At the r2SCAN+U level, Co4MgP12O36 (P1, #1) shows a number of 3d electrons per cobalt atom in filled states of 6.9, a mean energy of the filled cobalt 3d states measured from the Fermi level of -3.97 eV, a number of 3p electrons per phosphorus atom in filled states of 1.1, a mean energy of the filled phosphorus 3p states measured from the Fermi level of -6.58 eV, a number of 2p electrons per oxygen atom in filled states of 5.0 and a mean energy of the filled oxygen 2p states measured from the Fermi level of -3.99 eV.

At the r2SCAN level, ZnCu3La7SrO16 (P1, #1) shows a number of 3d electrons per zinc atom in filled states of 9.9, a centroid of the occupied Zn 3d PDOS (E_VBM = 0) of -5.71 eV, a number of 2p electrons per oxygen atom in filled states of 4.9 and a centroid of the occupied O 2p PDOS (E_VBM = 0) of -2.84 eV.

According to r2SCAN, magnesium manganese sulfide (MgMn5S8) (I-4m2, #119) has a number of 3d electrons per manganese atom in filled states of 5.2, a mean energy of the filled manganese 3d states measured from the Fermi level of -3.41 eV, a number of 3p electrons per sulfur atom in filled states of 4.9 and a mean energy of the filled sulfur 3p states measured from the Fermi level of -3.44 eV.

According to r2SCAN+U, cesium chromium titanium fluoride (CsCrTiF6) (C2, #5) has a number of 5p electrons per cesium atom in filled states of 6.0, a centroid of the occupied Cs 5p PDOS (E_VBM = 0) of -9.28 eV, a number of 3d electrons per chromium atom in filled states of 4.3, a centroid of the occupied Cr 3d PDOS (E_VBM = 0) of -1.78 eV, a number of 3d electrons per titanium atom in filled states of 2.0 and a centroid of the occupied Ti 3d PDOS (E_VBM = 0) of -4.16 eV.

At the r2SCAN level, Ti3NS3 (P21/m, #11) shows a number of 3d electrons per titanium atom in filled states of 2.6, a mean energy of the filled titanium 3d states measured from the Fermi level of -3.16 eV, a number of 2p electrons per nitrogen atom in filled states of 4.2, a mean energy of the filled nitrogen 2p states measured from the Fermi level of -5.56 eV, a number of 3p electrons per sulfur atom in filled states of 4.6 and a mean energy of the filled sulfur 3p states measured from the Fermi level of -3.88 eV.

According to r2SCAN+U, Nb2Ga2Cu3CaO12 (Pn-3, #201) has a number of 3d electrons per copper atom in filled states of 9.2, a centroid of the occupied Cu 3d PDOS (E_VBM = 0) of -3.29 eV, a number of 4s electrons per gallium atom in filled states of 0.5, a centroid of the occupied Ga 4s PDOS (E_VBM = 0) of -6.32 eV, a number of 4p electrons per gallium atom in filled states of 0.7 and a centroid of the occupied Ga 4p PDOS (E_VBM = 0) of -4.35 eV.

According to r2SCAN, Sr3TbRhO6 (R-3c) has a number of 5d electrons per terbium atom in filled states of 1.4, a centroid of the occupied Tb 5d PDOS (E_VBM = 0) of -3.42 eV, a number of 4d electrons per rhodium atom in filled states of 7.3, a centroid of the occupied Rh 4d PDOS (E_VBM = 0) of -2.40 eV, a number of 2p electrons per oxygen atom in filled states of 5.1 and a centroid of the occupied O 2p PDOS (E_VBM = 0) of -2.93 eV.

According to r2SCAN+rVV10, C35H33NO4S (P1, #1) has a number of 2p electrons per carbon atom in filled states of 2.9, a centroid of the occupied C 2p PDOS (E_VBM = 0) of -4.63 eV, a number of 1s electrons per hydrogen atom in filled states of 0.7, a centroid of the occupied H 1s PDOS (E_VBM = 0) of -5.34 eV, a number of 2p electrons per oxygen atom in filled states of 4.7 and a centroid of the occupied O 2p PDOS (E_VBM = 0) of -3.53 eV.

According to r2SCAN+rVV10, Hf5P2Te4 (R-3m) has a number of 5d electrons per hafnium atom in filled states of 3.2, a mean energy of the filled hafnium 5d states measured from the Fermi level of -3.25 eV, a number of 3p electrons per phosphorus atom in filled states of 3.7, a mean energy of the filled phosphorus 3p states measured from the Fermi level of -4.62 eV, a number of 5s electrons per tellurium atom in filled states of 1.7 and a mean energy of the filled tellurium 5s states measured from the Fermi level of -11.96 eV.

At the r2SCAN level, scandium magnesium nitride (Sc3MgN) (Pm-3m, #221) shows a number of 3d electrons per scandium atom in filled states of 1.8, a mean energy of the filled scandium 3d states measured from the Fermi level of -1.34 eV, a number of 2p electrons per nitrogen atom in filled states of 4.3 and a mean energy of the filled nitrogen 2p states measured from the Fermi level of -4.01 eV.

At the r2SCAN level, lithium samarium germanide (LiSmGe) (P-62m, #189) shows a number of 5d electrons per samarium atom in filled states of 2.1, a mean energy of the filled samarium 5d states measured from the Fermi level of -1.83 eV, a number of 4s electrons per germanium atom in filled states of 1.4, a mean energy of the filled germanium 4s states measured from the Fermi level of -7.81 eV, a number of 4p electrons per germanium atom in filled states of 3.5 and a mean energy of the filled germanium 4p states measured from the Fermi level of -1.53 eV.

At the r2SCAN level, tantalum copper aluminum carbide (Ta3CuAl2C) (Fd-3m, #227) shows a number of 2p electrons per carbon atom in filled states of 3.3 and a mean energy of the filled carbon 2p states measured from the Fermi level of -4.92 eV.